First-principles data

crystal & space group & functional & result \\
\hline
strontium rhodium iridium germanide (Sr2RhIrGe2) & Ibam, #72 & r2SCAN+rVV10 & orbital-resolved DOS at EF for Sr 4d (eV⁻¹ per Sr atom) 0.58; orbital-resolved DOS at EF for Rh 4d (eV⁻¹ per Rh atom) 0.32; orbital-resolved DOS at EF for Ir 5d (eV⁻¹ per Ir atom) 0.32; orbital-resolved DOS at EF for Ge 4s (eV⁻¹ per Ge atom) 0.054; orbital-resolved DOS at EF for Ge 4p (eV⁻¹ per Ge atom) 0.25 \\
yttrium iridium palladium silicide (YIrPdSi2) & I-4m2, #119 & r2SCAN & orbital-resolved DOS at EF for Y 4d (eV⁻¹ per Y atom) 0.53; orbital-resolved DOS at EF for Ir 5d (eV⁻¹ per Ir atom) 0.68; orbital-resolved DOS at EF for Pd 4d (eV⁻¹ per Pd atom) 0.39; orbital-resolved DOS at EF for Si 3p (eV⁻¹ per Si atom) 0.27 \\
nickel indium carbide (Ni6In2C) & P4/mmm, #123 & r2SCAN & orbital-resolved DOS at EF for Ni 3d (eV⁻¹ per Ni atom) 0.78; orbital-resolved DOS at EF for In 5s (eV⁻¹ per In atom) 0.047; orbital-resolved DOS at EF for In 5p (eV⁻¹ per In atom) 0.26; orbital-resolved DOS at EF for C 2p (eV⁻¹ per C atom) 0.43 \\
neodymium rhenium carbide (Nd12Re5C15) & P-62m, #189 & r2SCAN & orbital-resolved DOS at EF for Nd 5d (eV⁻¹ per Nd atom) 0.32; orbital-resolved DOS at EF for Re 5d (eV⁻¹ per Re atom) 0.22; orbital-resolved DOS at EF for C 2p (eV⁻¹ per C atom) 0.078 \\
CoNiZn4 intermetallic & Cmmm, #65 & r2SCAN & orbital-resolved DOS at EF for Co 3d (eV⁻¹ per Co atom) 0.94; orbital-resolved DOS at EF for Ni 3d (eV⁻¹ per Ni atom) 0.46; orbital-resolved DOS at EF for Zn 3d (eV⁻¹ per Zn atom) 0.012 \\
ZrRhPd intermetallic & Cmmm, #65 & r2SCAN & orbital-resolved DOS at EF for Zr 4d (eV⁻¹ per Zr atom) 0.26; orbital-resolved DOS at EF for Rh 4d (eV⁻¹ per Rh atom) 0.26; orbital-resolved DOS at EF for Pd 4d (eV⁻¹ per Pd atom) 0.075 \\
CaSbTe2 & P4/mmm, #123 & r2SCAN+rVV10 & orbital-resolved DOS at EF for Ca 3d (eV⁻¹ per Ca atom) 0.020; orbital-resolved DOS at EF for Sb 5s (eV⁻¹ per Sb atom) 0.024; orbital-resolved DOS at EF for Sb 5p (eV⁻¹ per Sb atom) 0.92; orbital-resolved DOS at EF for Te 5s (eV⁻¹ per Te atom) 0.031; orbital-resolved DOS at EF for Te 5p (eV⁻¹ per Te atom) 0.14 \\
La3P2Se & P-3m1, #164 & r2SCAN+rVV10 & orbital-resolved DOS at EF for La 5d (eV⁻¹ per La atom) 0.40; orbital-resolved DOS at EF for La 4f (eV⁻¹ per La atom) 0.057; orbital-resolved DOS at EF for P 3p (eV⁻¹ per P atom) 0.050; orbital-resolved DOS at EF for Se 4p (eV⁻¹ per Se atom) 0.040 \\
yttrium rhodium germanide (YRh2Ge2) & I4/mmm, #139 & r2SCAN & orbital-resolved DOS at EF for Y 4d (eV⁻¹ per Y atom) 0.71; orbital-resolved DOS at EF for Rh 4d (eV⁻¹ per Rh atom) 0.50; orbital-resolved DOS at EF for Ge 4s (eV⁻¹ per Ge atom) 0.023; orbital-resolved DOS at EF for Ge 4p (eV⁻¹ per Ge atom) 0.25 \\
rubidium vanadium antimonide (RbV3Sb5) & P6/mmm, #191 & r2SCAN+rVV10 & orbital-resolved DOS at EF for V 3d (eV⁻¹ per V atom) 0.58; orbital-resolved DOS at EF for Sb 5s (eV⁻¹ per Sb atom) 0.014; orbital-resolved DOS at EF for Sb 5p (eV⁻¹ per Sb atom) 0.20 \\
Ag3Ga & P-6m2 & r2SCAN & orbital-resolved DOS at EF for Ag 4d (eV⁻¹ per Ag atom) 0.041; orbital-resolved DOS at EF for Ga 4s (eV⁻¹ per Ga atom) 0.068; orbital-resolved DOS at EF for Ga 4p (eV⁻¹ per Ga atom) 0.32 \\
Sr3Pt3Al2 & Pnma & r2SCAN & orbital-resolved DOS at EF for Sr 4d (eV⁻¹ per Sr atom) 0.26; orbital-resolved DOS at EF for Pt 5d (eV⁻¹ per Pt atom) 0.11; orbital-resolved DOS at EF for Al 3p (eV⁻¹ per Al atom) 0.38 \\